Calculated properties

At the r2SCAN+rVV10 level, the YOF(01-12)/trigonal Pr₂O₃(0001) interface, fit 2 shows a work of separation (WoS) of 2.10 J/m^2, a shortest film–substrate distance of 2.32 angstrom and an interface dipole of 0.860 eV. According to r2SCAN+rVV10, the MoP₂(021)/CdTe(110) interface (remark: this method failed a lab check: work of separation) has a work of separation (WoS) of 0.913 J/m^2. According to r2SCAN+rVV10, the CuInTe₂(110)/PbS(110) interface has a work of separation (WoS) of 0.806 J/m^2, a shortest film–substrate distance of 2.29 angstrom and an interface dipole of 0.587 eV. According to r2SCAN+rVV10, the orthorhombic BaTiO₃(100)/Si(110) interface, fit 4 has a work of separation (WoS) of 1.58 J/m^2, a shortest film–substrate distance of 1.71 angstrom and an interface dipole of -0.543 eV. At the r2SCAN+rVV10 level, the Ti₅Al₂C₃(0001)/TiN(100) interface shows a work of separation (WoS) of 2.92 J/m^2, a shortest film–substrate distance of 2.16 angstrom and a work function of Ti₅Al₂C₃ minus that of TiN of 2.02 eV. At the r2SCAN+rVV10 level, the Pd(111)/CoGe(100) interface shows a work of separation (WoS) of 3.66 J/m^2, a shortest film–substrate distance of 2.39 angstrom and a work function of Pd minus that of CoGe of 0.543 eV. At the r2SCAN+rVV10 level, the hexagonal ZnS(10-10) [4H polytype]/LiF(100) interface shows a work of separation (WoS) of 0.33 J/m^2, a shortest film–substrate distance of 2.10 angstrom and an interface dipole of 1.26 eV. According to r2SCAN+rVV10, I-42d CuInTe2(110) on F-43m SiC(110) has a work of separation (WoS) of 1.53 J/m^2, a shortest film–substrate distance of 1.95 angstrom and an interface dipole of -0.71 eV. At the r2SCAN+rVV10 level, the Ni₂Si(101)/PdAs₂(111) interface shows a work of separation (WoS) of 2.63 J/m^2, a shortest film–substrate distance of 2.28 angstrom and a work function of Ni₂Si minus that of PdAs₂ of 0.45 eV. According to r2SCAN+rVV10, the ZnTe(100)/KCl(100) interface, fit 2 has a work of separation (WoS) of 0.333 J/m^2, a shortest film–substrate distance of 2.49 angstrom and an interface dipole of 1.47 eV. At the r2SCAN+rVV10 level, the Au(111)–N-terminated Ta₂N(11−21) interface shows an interfacial cleavage energy of 1.58 J/m^2, an effective work of adhesion min(W_sep, 2γ_metal) of 1.58 J/m^2 and an interfacial spacing d of 1.91 angstrom. According to r2SCAN+rVV10, the TaBO₄(110)/Ba₂ZrO₄(001) interface has a work of separation (WoS) of 0.396 J/m^2, a shortest film–substrate distance of 2.89 angstrom and an interface dipole of 0.784 eV.